crystal & space group & functional & result \\
\hline
tetragonal strontium titanate & No. 140 & HSE06 hybrid DFT & unit cell volume (20 atoms) 236.1 Å³ \\
CoRhAs2 & Pmn21 & mBEEF & unit cell volume 112.0 Å³; number of atoms in the cell 8 \\